First-principles data

| Crystal | Space group | Functional | Computed minimum direct band gap [eV] |
|---|---|---|---|
| ZnInPS | R3m | DFT-HSE06 | 1.70 |
| TlPaNpO<sub>6</sub> | No. 74 | DFT-HSE06 | 3.74 |